Computed values

Formula, Symmetry, Case, Method, E_vac − E_CBM [eV]
1T-Li2NiO2, -, "(0001) surface plane, 4.9 Å film", LDA+U+SOC, 1.40
MgHgSe2, R3m, "(01-18) surface, ending in HgSe (out of MgHgSe2) over MgHgSe2, from the bulk band edges", HSE06 hybrid DFT, 5.15
trigonal BaIrSbO6, No. 149, "(10-10) surface plane, top layer a half layer of BaO2, then Ir, from the bulk band edges", HSE06 hybrid DFT, 3.83
tetragonal zircon BiVO4, -, "(100) surface plane, 11.0 Å film", r²SCAN+D3(BJ)-ATM, 4.88
Sr4CaO5, I4/m, "(001) surface, ending in Sr4CaO5 over Sr4CaO5, from the bulk band edges", r2SCAN meta-GGA, 0.15
tetragonal Tl2ZnF4, No. 139, "(001) surface plane, 20.7 Å film", DFT (PBEsol), 2.42
monoclinic MgCdS2, No. 8, "(010) surface plane, 10.2 Å film", r2SCAN meta-GGA, 3.60
orthorhombic BaCuScSeS2, No. 63, "(011) surface plane, top layer Cu, then SeS, from the bulk band edges", HSE06 hybrid DFT, 3.90
orthorhombic LaSb3O9, No. 63, "(100) surface plane, top layer 2 O, then LaSb3O5, from the bulk band edges", HSE06 hybrid DFT, 5.13
tetragonal Ti3Pt4Bi2Sb2, No. 121, "(101) surface plane, top layer a half layer of Bi, then Pt, from the bulk band edges", HSE06 hybrid DFT, 3.66
bavsiite (BaVSi2O7), -, "(103) surface plane, top layer O, then O, O and BaSiO, from the bulk band edges", r²SCAN+U, 3.84
In2Ga2STe5, Cm, "(010) surface, 8.3 Å film", r2SCAN meta-GGA, 3.99
rhombohedral MgCdSeTe, No. 160, "(11-20) surface plane, 4.4 Å film", HSE06 hybrid DFT, 3.08
monoclinic C8H10K4O13, No. 5, "(001) surface plane, top layer H, then KO2, from the bulk band edges", r²SCAN+rVV10, 0.98
orthorhombic BaYAuTeSe2, No. 63, "(010) surface plane, top layer Ba, then 2 Se, from the bulk band edges", HSE06 hybrid DFT, 1.18
orthorhombic La4Ga6O15, No. 46, "(110) surface plane, top layer a half layer of Ga, then O, from the bulk band edges", HSE06 hybrid DFT, 2.25